When trigonal ZrPd2P2 (P-3m1) is calculated with DFT-r2SCAN, the main component Vzz of the EFG tensor at Zr is 1.03 ×10²¹ V/m², the zirconium electric field gradient (EFG) asymmetry parameter is 0.00, the Zr quadrupolar coupling constant CQ (absolute value) is 4.40 MHz, the highest zero-field quadrupole resonance frequency of the Zr nuclei is 1.32 MHz, the main component Vzz of the EFG tensor at P is 0.13 ×10²¹ V/m² and the phosphorus electric field gradient (EFG) asymmetry parameter is 0.00.
We ran r2SCAN+rVV10 on rhombohedral FrKH2 (R-3m) and found that its main component Vzz of the EFG tensor at Fr is -22.2 ×10²¹ V/m², its francium electric field gradient (EFG) asymmetry parameter is 0.00, its main component Vzz of the EFG tensor at K is 1.41 ×10²¹ V/m², its potassium electric field gradient (EFG) asymmetry parameter is 0.00, its K quadrupolar coupling constant CQ (absolute value) is 2.05 MHz and its highest zero-field quadrupole resonance frequency of the K nuclei is 1.02 MHz.
We ran DFT-r2SCAN on triclinic Y2Te4SO14 (P-1) and found that its energy above the convex hull is 0.0 meV/atom, its cohesive energy is 4.78 eV per atom, its D_calc is 5.17 g/cm3 and its DFT+SOC formation energy is -1.907 eV per atom.
When Sr2Pd3Sb2As (Immm) is calculated with DFT-r2SCAN, the reflectivity for light of wavelength 450 nm is 40 %, the reflectivity for light of wavelength 550 nm is 40 %, the reflectivity for light of wavelength 633 nm is 41 % and the reflectivity for light of wavelength 650 nm is 41 %.
When tetragonal MnNbO4 (I-4m2) is calculated with r2SCAN+U, the λ at the reflectance dip is 600 nm and the dip reflectivity R_dip is 14 %.
When orthorhombic La2Pd5Zn3 (Ibam) is calculated with DFT-r2SCAN, the number of 3d electrons per zinc atom in filled states is 10 and the band center ε_3d − EF of occupied Zn states is -7.41 eV.
When monoclinic Cs2CeTa2O7 (C2/m) is calculated with r2SCAN+U, the μ_0M_s is 0.070 T and the DOS spin polarization at EF is 75 %.
We ran DFT-r2SCAN on tetragonal Mg2TiRh4Ge (P4/mmm) and found that its interband imaginary permittivity ε″ at 0.5 eV is 23, its interband imaginary permittivity ε″ at 0.75 eV is 26, its interband imaginary permittivity ε″ at 1 eV is 24, its interband imaginary permittivity ε″ at 1.25 eV is 25, its interband imaginary permittivity ε″ at 1.5 eV is 21 and its interband imaginary permittivity ε″ at 2 eV is 21.
When fcc Cu(100) grown on orthorhombic MgTe2O5(001) is calculated with r2SCAN+rVV10, the shortest film–substrate distance is 2.22 Å and the interface dipole potential step ΔV is 0.991 eV.
We ran DFT-r2SCAN on BTaO4 (F-43m) and found that its static dielectric constant ε0 is 4.8.
We ran DFT-r2SCAN on orthorhombic PmYbS3 (Cmcm) (remark: 4f levels left out) and found that its N(EF) including spin-orbit coupling is 0.25 per eV per atom.
When a substitutional Zr impurity at the Li site (Zr_{Li}) in trigonal LiNbO3 is calculated with DD-RSH-CAM, the luminescence band width at 300 K for capture of a hole by the defect with charge +2 is 0.64 eV.